Computed values

1. Mg2ZnO3 (C2/c): r²SCAN lowest zone-center optical phonon frequency (negative if imaginary) 160.3 cm-1, isotropic average of the lattice thermal conductivity tensor at room temperature 13.55 W m⁻¹ K⁻¹, mean phonon thermal conductivity κph at room temperature, excluding phonon-isotope scattering 13.80 W m⁻¹ K⁻¹
2. laurionite-type BaClHO: r²SCAN static dielectric constant 12
3. C4NbTa5 (P4/m, No. 83), at 3 GPa: r²SCAN lowest zone-center optical phonon frequency (negative if imaginary) 78.98 cm-1
4. AsAu2Te (Cm, No. 8): r2SCAN+rVV10 imaginary part of the dielectric constant due to interband transitions at 0.5 eV 25, imaginary part of the dielectric constant due to interband transitions at 0.75 eV 21, imaginary part of the dielectric constant due to interband transitions at 1 eV 23, imaginary part of the dielectric constant due to interband transitions at 1.25 eV 13, imaginary part of the dielectric constant due to interband transitions at 1.5 eV 12, imaginary part of the dielectric constant due to interband transitions at 2 eV 12
5. CaCoSi2 (P2_1/m, No. 11): r²SCAN unscreened plasma energy of the conduction electrons 3.15 eV, lowest of the three principal unscreened plasma energies 2.29 eV, lowest plasmon excitation energy 16.47 eV, solar absorptance at zero transmittance 52 %, T_vis of a 10 nm film 30 %, energy width ΔE of the hyperbolic window 0.00 eV
6. Mo2Ni3Ir4 (C2/m): r²SCAN average net Bader charge per Mo atom 1.09 e, average net Bader charge per Ni atom 0.05 e, average net Bader charge per Ir atom -0.58 e
7. Au3Ga4RhSr2 (P-4m2, No. 115): r²SCAN ΔHf -0.7 eV per atom
8. Mo9O26 (P2/c), (001) surface, ending in O over O and MoO: r²SCAN electron work function 6.5 eV
9. zinc blende CSi, complex formed by a C-on-Si antisite and H in an interstitial position: HSE (remark: shallow levels aren't counted) highest stable q 1 e, lowest stable charge state q_min 0 e
10. B2 MgNd: r²SCAN partial DOS of Nd 5d states at EF per eV and Nd atom 1.74
11. NaRhS2(11-20) slab (P-3m1, No. 164), 7.2 Å film: r²SCAN surface electron affinity χ 4.2 eV
12. Li2Nb4O11 (C2/m), (010) surface, ending in Li2Nb4O11 over Li2Nb4O11, from the bulk band edges: HSE E_vac − E_VBM 8.0 eV
13. TlAs4O6I (P6/mmm): HSE computed smallest direct gap 4.25 eV, computed band gap with SOC 3.56 eV, computed minimum direct band gap with spin-orbit coupling 4.15 eV
14. KO8PrS2 (P-1, No. 2): r²SCAN elastic constant C11 83.4 GPa, elastic constant C12 31.3 GPa, elastic constant C13 41.5 GPa, elastic constant C22 106 GPa, elastic constant C23 32.1 GPa, elastic constant C33 68.9 GPa
15. GdO12Y7 (I2_12_12_1, No. 24), at 600 K: r²SCAN 100 × F_cubic/F_harmonic at classical thermal displacements 20, percent of heat-carrying phonon scattering due to four-phonon processes 4, percentage of κ_lat carried by phonon coherences 16
16. F2Mg2O3Se (Pnma, No. 62), O-on-F antisite, in the growth that favours it most: r2SCAN with HSE06 band edges formation energy in the 0 charge state with the Fermi level at the valence band maximum 1.69 eV, formation energy in the -1 charge state with the Fermi level at the valence band maximum 4.28 eV
17. α-BeO: HSE06+BSE Eb^exc of the direct-exciton ground state 0.692 eV, energy of the first bright exciton 8.830 eV, BSE refractive index at 589 nm 1.809; vs experimental value: exciton binding energy 175 meV, or 0.175 eV (wurtzite), refractive index 1.73 (wurtzite, at 589 nm, 293 K)
18. Bi3In2Sb (P-6m2, No. 187), -1.5% uniaxial strain along [0001]: r²SCAN (remark: doubtful: the k-mesh, or the interpolation on it, may be too coarse) a-axis length 5.717 Å, lattice constant c 6.407 Å, ρ 8.959 g/cm3, ⟨dNN⟩ 3.193 Å, min. Bi–1NN distance 3.203 Å, longest Bi bond length in the first coordination shell 3.676 Å
19. Ni3Zn18Si19P40 (P1): r²SCAN modulus of rigidity 53 GPa, modulus of elasticity 134 GPa
20. B2Ni3Sc (Imma, No. 74): r²SCAN partial DOS of Sc 3d states at EF per eV and Sc atom 0.57, partial DOS of Ni 3d states at EF per eV and Ni atom 0.61, partial DOS of B 2p states at EF per eV and B atom 0.24
21. AgCuIn2Ni2 (P-6m2, No. 187): r2SCAN+rVV10 N(E) within ~0.2 eV of EF 0.463 states/eV per atom
22. As3Ir4La2Sn (P-4m2, No. 115): r²SCAN Drude plasma frequency 3.55 eV, rms band velocity at the Fermi level 3.98 ×10⁵ m/s, ρλ 16.7 ×10⁻¹⁶ Ω m², minimum unscreened plasma frequency 3.49 eV, maximum plasma frequency 3.58 eV, ρλ product along the best axis 16.4 ×10⁻¹⁶ Ω m²
23. P5Sr8Te (I-4, No. 82): r2SCAN+rVV10 elastic constant C16 2.0 GPa
24. Pd2PtZn6 (C2/m, No. 12), -1.5% biaxial strain in the (001) plane: vdW-DF-C09 N(E) within ~0.2 eV of EF 0.257 states/eV per atom
25. BaNi2P2 (I4/mmm, No. 139), +1.2% biaxial strain in the (001) plane: CHGNet 0.3.0 (machine-learned potential) lowest zone-center optical phonon frequency (negative if imaginary) 65.44 cm-1
26. Pb5S7Sn2 (Immm, No. 71): PET-MAD-S 1.6 (machine-learned potential) (remark: without LO-TO splitting) highest phonon wavenumber at q = 0 (without LO–TO splitting) 239 cm-1
27. Cl4Cs2NaTl (P2/m, No. 10): r2SCAN+rVV10 computed bandgap 3.9 eV
28. Cs3KHg2F9 (P-3m1): r²SCAN site-averaged Hg spin moment (incl. induced contributions) 0.35 Bohr magnetons
29. Na6O5Pb (I4mm, No. 107): r²SCAN effective e33 along the optimum direction 0.47 C m⁻², maximum longitudinal piezoelectric strain coefficient 5.4 pC/N, max. shear d coefficient 4.8 pC/N, hydrostatic piezoelectric strain coefficient (magnitude) 3.5 pC/N, largest longitudinal piezoelectric voltage constant 68.7 mV m/N, largest electromechanical coupling k_t² 2.8 %
30. Ba3In2P4 (C2/c, No. 15), P-on-In antisite: r2SCAN+rVV10 with HSE06 band edges E_ZPL (electron capture, initial charge +2) 1.16 eV, Franck–Condon shift for electron capture at charge +2 0.51 eV, average phonon energy ⟨ħω⟩ for electron trapping at a defect of charge +2 20 meV, lower bound on the HR factor for electron capture at charge +2 25.8, classical NMP barrier (e⁻ capture, initial charge state +2) 0.20 eV, PL peak position for radiative electron capture by the +2 charge state 0.65 eV
31. V(110) on top of HoNiSb(110): r2SCAN+rVV10 with HSE06 band edges (remark: this method failed a lab check: a barrier's change between two metals on one substrate; 4f levels left out) n-type Schottky barrier height 0.153 eV, p-type Schottky barrier height 0.261 eV
32. B2FeV2 (Immm, No. 71): r²SCAN imaginary part of the dielectric constant due to interband transitions at 3 eV 19, imaginary part of the dielectric constant due to interband transitions at 5 eV 10